compound & symmetry & system & theory & result \\
\hline
YScO3 & Pnma & (121) surface, ending in O over 2 O, O and O & r²SCAN & occupied surface-state energy referenced to the valence band top 0.36 eV; depth of empty surface states below the conduction band minimum 0.17 eV; half the trace of the surface stress tensor (tensile positive) 0.9 N/m \\
NiGeO$_3$ (201) & Pmma, #51 & top layer O, then O and O & r²SCAN+U & occupied surface-state energy referenced to the valence band top 0.16 eV; half the trace of the surface stress tensor (tensile positive) 0.4 N/m \\
BeCa$_2$Si$_2$O$_7$ (100) & P-42$_1$m, #113 & top layer CaO, then SiO & r²SCAN & occupied surface-state energy referenced to the valence band top 0.15 eV; depth of empty surface states below the conduction band minimum 1.75 eV; half the trace of the surface stress tensor (tensile positive) -0.6 N/m \\
ScCuOSe (101) & P4/nmm, #129 & top layer Se, then CuO & r²SCAN & occupied surface-state energy referenced to the valence band top 0.90 eV; half the trace of the surface stress tensor (tensile positive) 1.5 N/m \\
VSrO$_3$ (001) & P2$_1$/m, #11 & top layer O, then Sr & r²SCAN+U & occupied surface-state energy referenced to the valence band top 0.12 eV; half the trace of the surface stress tensor (tensile positive) 0.2 N/m \\
t-ZrO$_2$ (001) & - & top layer O, then Zr & r²SCAN & occupied surface-state energy referenced to the valence band top 0.58 eV; half the trace of the surface stress tensor (tensile positive) 2.0 N/m \\
Sn$_2$TiO$_6$ (110) & P4$_2$/mnm, #136 & top layer 3 O, then Ti$_2$Sn$_4$O$_6$ & r²SCAN & occupied surface-state energy referenced to the valence band top 0.40 eV; depth of empty surface states below the conduction band minimum 0.25 eV; half the trace of the surface stress tensor (tensile positive) 0.7 N/m \\
TaSrF$_7$ (10-1) & P2$_1$/m, #11 & top layer F, then 2 F, F, Ta, Sr and 2 F & r²SCAN & occupied surface-state energy referenced to the valence band top 0.55 eV; half the trace of the surface stress tensor (tensile positive) 0.7 N/m \\